{"formula": "BaZn2AlSi", "sg": "Imm2", "xc": "DFT-r2SCAN", "states at the Fermi level [per eV per atom]": 0.27}
{"formula": "MgCdZn2O4", "sg": "No. 121", "case": "(110) surface plane, outermost layer O, subsurface 2 Zn, from the bulk band edges", "xc": "DFT-r2SCAN", "surface ionization energy [eV]": 6.43}
{"formula": "Ba2CN2Br2", "sg": "No. 12", "xc": "DFT-HSE06", "computed widest gap near the Fermi level [eV]": 4.991, "computed gap between filled and empty levels [eV]": 4.991}
{"formula": "Ca2MgPt2", "sg": "No. 71", "xc": "DFT-r2SCAN", "formation energy [eV/atom]": -0.94}